First-principles data

Compound	Space group	Case	Theory	Remark	Result
tetragonal WO₃ (tungsten trioxide)	P4̄2₁m, #113	-2.25% biaxial (100) strain at constant perpendicular cell length	r²SCAN	-	frequency of the lowest Γ-point optical mode (negative values denote imaginary frequencies) -249.6 cm⁻¹
monoclinic HgMg₂Te₃	Cc, #9	point defect Teᵢ, optimal growth conditions for forming the defect	r²SCAN+rVV10 with HSE06 band edges	further charges may be stable	E_f(q = +4, EF = E_VBM) 1.18 eV; E_f(q = +3, EF = E_VBM) 0.86 eV; E_f(q = +2, EF = E_VBM) 0.90 eV; E_f(q = +1, EF = E_VBM) 1.31 eV; E_f(q = 0, EF = E_VBM) 1.61 eV; E_f(q = -1, EF = E_VBM) 4.27 eV
Si→In substitution at the PtSi(110)/Si(111) junction interface	-	1.3 x 10^14 cm^-2	r²SCAN	an idealized interface; this method failed its lab check	electron injection barrier at the contact 0.45 eV; p-type SBH 0.32 eV
orthorhombic PdY	Pnma, #62	-	r²SCAN	-	imaginary part of the interband dielectric function at 3 eV 8.6; imaginary part of the interband dielectric function at 5 eV 6.8
cubic barium stannate	Pm3̄m, #221	-	r²SCAN	-	mean Ba on-site force constant 113 N/m; mean Sn on-site force constant 406 N/m; mean O on-site force constant 167 N/m
Hf4AuPN2	P-6m2	-	r²SCAN	-	real part of the dielectric function at 633 nm -3.5; ε2 at 633 nm 21
Cu2HgSnTe4	I-42m	Al on Sn's site, in the growth that favours it most	r²SCAN+rVV10 with HSE06 band edges	-	E_f(q = 0, EF = E_VBM) 0.31 eV; E_f(q = -1, EF = E_VBM) 0.33 eV
monoclinic Zn₂Si₅O₁₂	P2₁, #4	-	HSE06	-	theoretical energy band gap 5.76 eV
GaAl2As3	Cc	Ga on Al's site, site 4a at 0.5 0.08 0.5, in the growth that favours it most	r²SCAN with HSE06 band edges	-	E_f(q = 0, EF = E_VBM) -0.02 eV
tetragonal RhCaSi₃	I4mm, #107	-	r²SCAN	-	PDOS(EF) of calcium 3d orbitals per eV per atom of Ca 0.24; PDOS(EF) of rhodium 4d orbitals per eV per atom of Rh 0.35; PDOS(EF) of silicon 3p orbitals per eV per atom of Si 0.29
perovskite calcium stannate	-	point defect Hᵢ	DD-RSH-CAM	-	(0/+1) level relative to the valence band maximum 5.47 eV; (0/+1) level's depth below the conduction band minimum 0.02 eV
LaYMg6	P-6m2	-	r²SCAN	-	PDOS(EF) of lanthanum 5d orbitals per eV per atom of La 2.28; PDOS(EF) of lanthanum 4f orbitals per eV per atom of La 0.078; PDOS(EF) of yttrium 4d orbitals per eV per atom of Y 1.98
orthorhombic Sn₈Mg₃Sr₃	Immm, #71	-	r²SCAN	-	density of states at the Fermi energy including spin-orbit interaction 0.40 per eV per atom
monoclinic CoNiSi₂	P2₁, #4	-	optB88-vdW	doubtful: it includes the strain energy of another functional's geometry	formation energy from the elements -0.40 eV per atom
monoclinic CaBa₂P₂	P2₁/c, #14	-	r²SCAN+rVV10	-	volume per atom 33.1 Å^3/atom
hexagonal ZrTe (zirconium monotelluride)	P6̄m2, #187	-	r²SCAN	-	vib. free energy (50 K) 28 meV per atom; vib. free energy (100 K) 24 meV per atom; vib. free energy (200 K) 4 meV per atom; vib. free energy (298 K) -26 meV per atom; vib. free energy (600 K) -164 meV per atom; vib. free energy (1000 K) -407 meV per atom